compound	symmetry	case	method	result
Cu₃MgMn₄O₁₂	Im-3	-	r2SCAN+U	K0 225 GPa
Ag₈Li	P-3m1	uniaxially strained by -0.75% along [0001]	CHGNet 0.3.0 (machine-learned potential)	E_strained − E_unstrained 0.184 meV/atom; applied uniaxial stress (σ > 0 for tension) -0.421 GPa
SrMgSbF	P4/nmm	substitutional C impurity at the Sb site, under the most favorable growth conditions for the defect	r2SCAN with HSE06 band edges	E_f(q = +1, EF = E_VBM) 2.38 eV; E_f(q = 0, EF = E_VBM) 2.14 eV; E_f(q = -1, EF = E_VBM) 3.10 eV
sphalerite zinc selenide	-	vacancy–vacancy defect pair (V_{Se}–V_{Se})	DFT (r2SCAN)	metastable (4+/3+) defect level above the top of the valence band 0.32 eV; metastable (3+/2+) defect level above the top of the valence band -0.12 eV; metastable (2+/+) defect level above the top of the valence band 1.33 eV; metastable (+/0) defect level above the top of the valence band 0.72 eV
TiNb3Ga2	Cmmm	-	DFT (r2SCAN)	unsigned quadrupole coupling constant (QCC) of Ga 18.3 MHz; highest ν_NQR(Ga) 9.91 MHz
Rb₂LiBaBr₅	Cmc2₁	-	r2SCAN+rVV10	minimum lithium–bromine bond distance d_min 2.44 Å; minimum barium–bromine bond distance d_min 3.13 Å; minimum rubidium–bromine bond distance d_min 3.38 Å
KGaGe	P-6m2	-	DFT (r2SCAN)	in-plane (ab) electron effective mass 0.39 m0; c-axis electron effective mass 0.99 m0
Fe₁₃Sn₃	Pm-3m	-	SCAN+rVV10	near-Fermi-level density of states (DOS, window half-width ≈ 0.4 eV) 0.597 states/eV per atom; DOS spin polarization near EF -42.40 %; maximum spin magnetic moment on a single atom 2.860 μB
Nb₄WCr₃N₄	P4mm	neutral Nb monovacancy (site 2 of 4), 48-site supercell	r2SCAN+rVV10	near-Fermi-level density of states (DOS, window half-width ≈ 0.4 eV) 0.383 states/eV per atom
double perovskite Tb₂NiMnO₆	-	-	r2SCAN+U	modulus of rigidity 92.3 GPa; Young's modulus E 239 GPa; Poisson's ratio 0.30; ρ_calc 8.03 g cm⁻³; modulus of hydrostatic compression 196 GPa; Ranganathan–Ostoja-Starzewski anisotropy index 0.18
MnNi₂ZnN	P4/mmm	-	DFT (r2SCAN)	highest spin moment in any atom-centred sphere 2.90 μB
Na₃CeY₂O₆	C2/m	-	r2SCAN+U shifted to the HSE06 gap	optical absorption edge at 1 μm⁻¹ (direct transitions only) 3.16 eV; theoretical absorption edge offset above Eg 0.09 eV; optical absorption edge at 10 μm⁻¹ (direct transitions only) 6.62 eV; optical absorption coefficient for vertical transitions at a wavelength of 589 nm 0.00 per μm; theoretical maximum power conversion efficiency of a 0.5 μm thick solar cell from direct absorption 2.7 %